Computed values

Nb2Se2S in P2_1/m was studied in r2SCAN+D4, where its formation enthalpy equals -1.07 eV per atom.

Valence-band holes in tetragonal AgGaS2 was studied in r2SCAN with spin–orbit coupling, where its S (900 K, doping 1e+18 cm⁻³) equals 775 μV K⁻¹, its S (900 K, doping 1e+19 cm⁻³) equals 577 μV K⁻¹, its S (900 K, doping 1e+20 cm⁻³) equals 380 μV K⁻¹ and its S (900 K, doping 1e+21 cm⁻³) equals 192 μV K⁻¹.

Within r2SCAN+rVV10 with HSE06 band edges, Ti (10-11)/GeS (100) (remark: this method failed a lab check: a barrier's change between two metals on one substrate) is found to have a φBn of 1.21 eV and a φBp of 0.48 eV.

Within r2SCAN, Y2PdGa10 in I4/mmm is found to have a 4d-projected electron count per Y site in the occupied bands of 2.0, an occupied Y 4d band centre relative to EF of -2.89 eV, a 4d-projected electron count per Pd site in the occupied bands of 9.2, an occupied Pd 4d band centre relative to EF of -4.39 eV, a 4s-projected electron count per Ga site in the occupied bands of 1.0 and an occupied Ga 4s band centre relative to EF of -7.19 eV.

Within r2SCAN+U, Mn(PO4)(OH) in P-1 is found to have a DOS effective mass md* of the conduction band of 5.6 m₀, an effective conduction band density of states (300 K) of 3.3e+20 per cm³, an energy offset of the next same-spin conduction band of 0.45 eV, an energy of the opposite-spin conduction band minimum above the CBM of 1.11 eV, a hole effective mass of 3.5 m₀ and a valence band DOS mass of 3.1 m₀.

LaGaSb2 in P6/mmm was studied in r2SCAN+rVV10, where its average Bader volume of La equals 22.9 Å3, its average Bader volume of Ga equals 19.3 Å3 and its average Bader volume of Sb equals 33.5 Å3.

PbMn2I6 in C2/m was studied in PBEsol+SOC, where its magnetic moment equals 1.11 μB per atom.

Within r2SCAN with HSE06 band edges, MnSi on GaN(10-10) (remark: this method failed its lab check) is found to have a φBn of 0.93 eV and a φBp of 2.23 eV.